BaSc2HfO6 (P4/mmm)
functional: PBE
unit-cell volume (10 atoms): 131.1 Å³

Sn2Ge2STe2Se (Pm)
functional: rev-vdW-DF2
unit-cell volume: 231.3 Å³
number of atoms in the cell: 8
volume per atom: 28.91 Å³

Nb2CGe MAX phase (P63/mmc)
functional: PBEsol
unit-cell volume (Z = 2): 112.5 Å³
volume per atom: 14.06 Å³

TiTaNbAl5 (P4/mmm)
functional: PET-OMat-S (machine-learned potential)
unit-cell volume: 131.6 Å³
number of formula units Z: 1

Sr2Ca3Ag2 (C2/m)
functional: r2SCAN
unit-cell volume (14 atoms): 509.0 Å³
volume per atom: 36.36 Å³

HfZr2N4 (Pnma)
functional: r2SCAN
unit-cell volume: 339.4 Å³
number of atoms in the cell: 28

K4IBrCl2F4 (Amm2)
functional: r2SCAN
unit-cell volume: 574.6 Å³
number of atoms in the cell: 24

BiInF6 (R-3)
functional: HSE06+D3
unit-cell volume (hexagonal axes): 401.8 Å³
number of formula units Z: 3
volume per atom: 16.74 Å³

Cd2SbCl (P3m1)
functional: PBE
unit-cell volume (4 atoms): 137.4 Å³

Pb2Mg2STe2Se (Amm2)
functional: r2SCAN
unit-cell volume (16 atoms): 472.0 Å³

WP2 (Cmc21)
functional: PBEsol
unit-cell volume: 174.2 Å³
number of atoms in the cell: 12
volume per atom: 14.52 Å³

Sr4PbTe3Se2 (Cm)
functional: SOGGA11
unit-cell volume: 699.6 Å³
number of formula units Z: 2